Calculated properties

Ge4TeSe3 in R3m, No. 160 by DFT-LDA -> unit cell volume (hexagonal axes) 541.3 Å³, number of formula units Z 3, volume per atom 22.55 Å³
Y3Te4 in I4/mmm by r2SCAN meta-GGA -> unit cell volume (14 atoms) 460.2 Å³
CaAg2Zn2 in I4/mmm, No. 139 by DFT (PBEsol) -> unit cell volume 391.8 Å³, number of atoms in the cell 20, volume per atom 19.59 Å³
ordered Sn0.5Si0.5O2 in I41/a, No. 88 by DFT (PBEsol) -> unit cell volume (24 atoms) 234.7 Å³
Al in Ia-3d by DFT (PBE) -> unit cell volume 378.2 Å³, number of atoms in the cell 16, volume per atom 23.64 Å³
ScGe2SbTe5 in P3m1, No. 156 by DFT-LDA -> unit cell volume 250.5 Å³, number of formula units Z 1
PtPd3Mn4 in I4/mmm, No. 139 by HSE06 hybrid DFT -> unit cell volume 246.6 Å³, number of atoms in the cell 16
NaFeAs in P4/nmm, No. 129 by PET-OMat-S (machine-learned potential) -> unit cell volume (Z = 2) 108.6 Å³
YTaC2 in R-3m, No. 166 by TM -> unit cell volume (hexagonal axes) 156.0 Å³, number of atoms in the cell 12, volume per atom 13.00 Å³
Ag12AuIn3 in P4/mmm by SevenNet-l3i5 (machine-learned potential) -> unit cell volume (Z = 1) 301.9 Å³
Sc2CrAl3 in R-3m, No. 166 by r2SCAN meta-GGA -> unit cell volume (hexagonal axes) 323.1 Å³, number of formula units Z 3
Ta2RuCo2Ni3 in Amm2, No. 38 by N12 (remark: doubtful) -> unit cell volume (Z = 2) 195.7 Å³
stannite Cu2HgSnSe4 in I-42m by DFT (PBEsol) -> unit cell volume 388.2 Å³, number of formula units Z 2
GaSiP in Cm, No. 8 by DFT (PBEsol) -> unit cell volume 240.7 Å³, number of atoms in the cell 12
BaMn2F7 in C2/c by PBE+U -> unit cell volume (Z = 4) 578.0 Å³
Pb2HfSnO6 in P4/mmm, No. 123 by DFT-LDA -> unit cell volume (10 atoms) 133.8 Å³